DFT results

At the HSE06 hybrid DFT level, an aluminum–nitrogen defect pair (Al_La–N_O) in A-lanthanum oxide (remark: the host may rearrange around Al_La–N_O(+7); Al_La–N_O(+7) may not be converged) shows a metastable (6+/7+) CTL above the VBM of 0.95 eV and a metastable (6+/7+) CTL below the CBM of 4.35 eV.

According to DD-RSH-CAM, an aluminum atom occupying a tin lattice site (Al_Sn) in strontium tin fluoride SrSnF6 (space group Fm-3m) (remark: further charges may be stable) has a (0/+) CTL above the VBM of 5.26 eV, a (0/+) CTL below the CBM of 8.37 eV, a (-/0) CTL above the VBM of 5.96 eV and a (-/0) CTL below the CBM of 7.68 eV.

According to r2SCAN shifted to the HSE06 gap, the francium scandium fluoride FrScF4 (space group Cmcm) has a threshold energy for direct absorption of 1 per micrometer of 8.91 eV, a calculated absorption threshold measured from the band-gap energy of 0.67 eV, a threshold energy for direct absorption of 10 per micrometer of 9.04 eV, an α at 589 nm (direct transitions only) of 0.00 per μm and an ideal solar cell efficiency η (thickness L = 0.5 μm, direct absorption) of 0.0 %.

According to EAM (force field), Ti2Co2Cu intermetallic (space group Immm) (in the Ti2Co2Al lattice) (remark: doubtful: it relaxed to a cell whose proportions differ from the given one's by over 8%) has a softest optical mode frequency at q = 0 (negative if unstable) of -76.68 cm-1.

According to r2SCAN+rVV10 with HSE06 band edges, antisite copper on the potassium sublattice (Cu_K) in potassium copper niobium selenide KCu2NbSe4 (space group Ama2) (Δμ at the growth limit of lowest defect ΔHf) has a formation energy ΔEf with the Fermi level at the center of the bandgap of 1.13 eV.

At the r2SCAN meta-GGA level, LiVMoS4 (space group Pmma) shows a magnetic moment per atom of 0.0 μB/atom.

At the r2SCAN meta-GGA level, the lanthanum cobalt silicide LaCo2Si (space group Cmcm) shows a plasma energy of 2.96 eV, a Fermi-surface rms average of vF of 3.33 ×10⁵ m/s, a λ × ρ0 of 19.9 ×10⁻¹⁶ Ω m², a lowest plasma frequency ωp of 2.21 eV, a highest plasma frequency ωp in any direction of 3.34 eV and a resistivity–mean free path product along the best axis of 16.0 ×10⁻¹⁶ Ω m².

According to r2SCAN meta-GGA, Sc6Fe5Al7 intermetallic (space group P63/mcm) has a ΔHf of -0.4 eV per atom.